First-principles data

| Crystal | Symmetry | Method | Result |
|---|---|---|---|
| B-type Lu2O3 | - | r2SCAN meta-GGA | unit cell volume 385.5 Å³; number of atoms in the cell 30 |
| Mg2Ge | P4/nmm, no. 129 | r2SCAN meta-GGA | unit cell volume 121.3 Å³; number of formula units Z 2 |
| TiAgCuSn | F-43m | vdW-DF2 | unit cell volume 304.5 Å³; number of formula units Z 4 |
| rock-salt PbS | - | PW91 | unit cell volume 215.4 Å³; number of formula units Z 4; volume per atom 26.92 Å³ |
| CdZnSiGeAs4 | I-4 | vdW-DF3-opt2 | unit cell volume 379.5 Å³; number of formula units Z 2; volume per atom 23.72 Å³ |
| HgZr2ScN | P4/mmm, no. 123 | DFT-LDA | unit cell volume 84.54 Å³; number of formula units Z 1 |
| ZnNi5Sc6 | Cmmm, no. 65 | r2SCAN meta-GGA | unit cell volume (Z = 2) 384.7 Å³ |
| TcIrFe2O8 | Imm2, no. 44 | r2SCAN meta-GGA | unit cell volume (24 atoms) 249.8 Å³ |